{"compound": "N₄Sr₃W", "space_group": "No. 31", "system": "nitrogen self-interstitial", "method": "r²SCAN with HSE06 band edges", "remark": "further charges may be stable", "emission width at 300 K (hole capture at charge -1) [eV]": 0.59}
{"compound": "Ba₂K₅Te₃", "space_group": "No. 160", "method": "r²SCAN+rVV10, from the optical spectrum", "plasma energy of the free electrons [eV]": 2.19}
{"compound": "SbI₃/HfS₂ vdW heterojunction", "method": "r²SCAN+rVV10", "binding energy [meV/Å²]": 11.2, "spacing [Å]": 3.54, "interface dipole [eV]": -0.0803}
{"compound": "AlCrSe₃", "space_group": "No. 36", "method": "HSE12s", "calculated band gap [eV]": 1.21}
{"compound": "Hf2Ti3N5", "space_group": "I4/mmm", "method": "DFT-r2SCAN", "density of states within about 0.2 eV of the Fermi level [states/eV per atom]": 0.382}
{"compound": "Al₂BrClTe₂", "space_group": "No. 8", "method": "r²SCAN+rVV10", "shear modulus [GPa]": 8.0, "Young's modulus [GPa]": 20.1, "Poisson ratio": 0.26, "density [g/cm³]": 3.68, "hydrostatic bulk modulus [GPa]": 12.5, "universal anisotropy index": 2.4}
{"compound": "C₅H₁₁Cl₂NO₂PtS", "space_group": "No. 1", "method": "r²SCAN+rVV10 shifted to the HSE06 gap", "refractive index at long wavelengths": 1.79, "electronic permittivity": 3.21, "refractive index at 589 nm": 1.82, "birefringence at long wavelengths": 0.174, "birefringence at 589 nm": 0.192, "Abbe number": 35}
{"compound": "AlSCl", "space_group": "P21/m", "method": "r²SCAN+D3(BJ)", "lowest optical phonon at the zone centre (negative if imaginary) [cm⁻¹]": 80.08}
{"compound": "Ni₆Sb", "space_group": "No. 166", "method": "DFT-r2SCAN", "volume [Å³/atom]": 11.7}
{"compound": "CuF₆GaNi", "space_group": "No. 163", "method": "r²SCAN+U", "bulk over shear modulus": 5.75, "longitudinal sound speed [km/s]": 4.28, "transverse sound speed [km/s]": 1.61, "mean sound speed [km/s]": 1.82, "Debye temperature [K]": 239, "minimum lattice thermal conductivity [W/(m K)]": 0.80}
{"compound": "film of Pd(111) on ZnSb₂O₆(100)", "method": "r²SCAN+rVV10 with HSE06 band edges", "remark": "this method failed a lab check: a barrier's change between two metals on one substrate", "electron barrier [eV]": 0.26, "hole barrier [eV]": 2.55}
{"compound": "MgN₄WZn₂", "space_group": "No. 121", "method": "r²SCAN shifted to the HSE06 gap", "onset of direct absorption at 1 per μm [eV]": 3.68, "calculated onset above band gap [eV]": 0.08, "onset of direct absorption at 10 per μm [eV]": 4.42, "direct absorption at 589 nm [per μm]": 0.00, "efficiency of an ideal solar cell 0.5 μm thick by direct absorption [%]": 0.6}
{"compound": "TaPdGa", "space_group": "I4mm", "method": "DFT-r2SCAN", "electrons per atom (filled shells, Ta 5d)": 4.0, "band centre from the Fermi level (filled shells, Ta 5d) [eV]": -2.51, "electrons per atom (filled shells, Pd 4d)": 9.2, "band centre from the Fermi level (filled shells, Pd 4d) [eV]": -3.90, "electrons per atom (filled shells, Ga 4s)": 1.0, "band centre from the Fermi level (filled shells, Ga 4s) [eV]": -7.67}
{"compound": "TbPtGa", "space_group": "Pnma", "method": "DFT-r2SCAN", "elastic constant (C44) [GPa]": 56.9, "elastic constant (C55) [GPa]": 15.6, "elastic constant (C66) [GPa]": 28.3}
{"compound": "Al₈C₇Zr", "space_group": "No. 166", "method": "DFT-HSE06", "calculated least direct gap [eV]": 1.04, "calculated band gap with spin-orbit coupling [eV]": 0.30, "calculated least direct gap with spin-orbit coupling [eV]": 1.04}
{"compound": "Mo₅P₂Si", "space_group": "No. 71", "method": "DFT-r2SCAN", "calculated band gap [eV]": 0.00}